Calculated properties

We ran MACE-MPA-0 (machine-learned potential) on Pt8Ge3Si (space group P-6m2) and found that its unit cell volume is 190.2 Å³, its number of formula units Z is 1 and its volume per atom is 15.85 Å³.

When D019 WIr3 (space group P63/mmc) is calculated with PET-OMat-S (machine-learned potential), the volume of the conventional unit cell (Z = 2) is 117.6 Å³ and the volume per atom is 14.70 Å³.

We ran DFT (PBE) on tetragonal MoNi4Pd4 (space group I4/mmm) and found that its unit cell volume (18 atoms) is 241.0 Å³.

When trigonal MgSnTe2 (space group P3m1) is calculated with BEEF-vdW, the volume of the unit cell (4 atoms) is 143.8 Å³.

When cubic ordered CsTa0.75Nb0.25O3 (space group Im-3m) is calculated with DFT (PBEsol), the volume of the unit cell (40 atoms) is 546.3 Å³.

When Sc2NbVAl4Sb4 (space group C222) is calculated with PET-OMat-S (machine-learned potential), the unit cell volume (24 atoms) is 473.7 Å³.

When As2OTe2 (space group P4/nmm) is calculated with PBE+D3(BJ), the unit-cell volume (Z = 2) is 218.9 Å³.

When monoclinic TaNF2 (space group P21) is calculated with r2SCAN+rVV10, the unit-cell volume is 196.3 Å³ and the number of atoms in the cell is 16.

When orthorhombic In3GaAs2P2 (space group Pmm2) is calculated with DFT (PBEsol), the cell volume is 202.4 Å³ and the number of formula units Z is 1.

We ran PET-OMAD-S (machine-learned potential) on In5AlN6 (space group P3m1) and found that its unit cell volume is 176.0 Å³ and its number of formula units Z is 1.

We ran DFT (PBE) on YCd4AsO4 (space group P4/mmm) and found that its unit-cell volume is 174.0 Å³ and its number of atoms in the cell is 10.

We ran DFT (PBEsol) on rhombohedral B2NP (space group R3m) and found that its unit-cell volume (hexagonal axes, 24 atoms) is 207.9 Å³ and its volume per atom is 8.661 Å³.